r2SCAN run on LaNi2GeP (space group P4/nmm) finished: atomic volume = 16.0 Å^3/atom
r2SCAN+rVV10 run on tetragonal Cl4Cs2O2Re (space group I4/mmm) finished: valence-band separation Ev1 − Ev2 within the VBM spin channel = 0.79 eV
r2SCAN run on hexagonal Ge3ZnZr5 (space group P6_3/mcm) finished: ⟨V_Bader⟩(Zr) = 15.8 Å3, ⟨V_Bader⟩(Zn) = 17.8 Å3, ⟨V_Bader⟩(Ge) = 24.3 Å3
r2SCAN+rVV10 run on Pb4P3 (space group R-3m), (0001) surface finished: work function Φ = 4.23 eV
r2SCAN+SOC run on rhombohedral Ag3LaSe3 (space group R-3) finished: ni at 900 K = 1.3e+16 per cm³
r2SCAN+SOC run on orthorhombic CuInSe3Zr (space group Cmcm) (remark: The undoped crystal's own electrons and holes change the coefficient by 10 μV/K or more up to 10¹⁹ per cm³ at 600 K and up to 10²⁰ at 900 K, and the second set's often at heavier doping and lower temperature too. Those values hang on the gap, and on giving electrons and holes the same relaxation time. r2SCAN usually makes a gap too narrow. HSE06 gives these bands a gap of 0.78 eV) finished: intrinsic Seebeck coefficient along the c axis at 300 K = 489 μV/K, intrinsic Seebeck coefficient along the c axis at 600 K = 374 μV/K, intrinsic Seebeck coefficient along the c axis at 900 K = 303 μV/K
r2SCAN run on lithiotantite (LiO8Ta3) finished: Pugh ratio (K/G) = 1.70, longitudinal wave velocity = 5.12 km s⁻¹, speed of sound (transverse waves) = 2.94 km s⁻¹, mean sound velocity vm = 3.26 km s⁻¹, Debye temperature = 431 K, lower limit of lattice thermal conductivity = 1.2 W/(m·K)
r2SCAN shifted to the HSE06 gap run on rhombohedral HfMgO3 (space group R-3) finished: RI at 589 nm (polarization ⊥ c) = 1.95, refractive index along the c axis at 589 nm = 1.86
r2SCAN+rVV10 run on Al(111)/P2O5(100) interface finished: shortest interatomic distance across the interface = 2.94 Å, interface dipole potential = 0.138 eV
r2SCAN+rVV10 run on tetragonal Ca2HgSe5Zn2 (space group I-4m2) finished: enthalpy of formation = -1.12 eV atom⁻¹
r2SCAN run on Sr3Pd2Pt2Ga4 (space group P-3m1) finished: Im ε_inter at ħω = 3 eV = 5.4, Im ε_inter at ħω = 5 eV = 3.5
r2SCAN run on rhombohedral Ba6Ca8Sr (space group R-3) finished: modulus of elasticity in shear = 4.8 GPa, modulus of elasticity = 12.6 GPa, Poisson coefficient = 0.32, calculated density = 2.59 g/cm3, B = 11.7 GPa, elastic anisotropy (universal index) = 3.8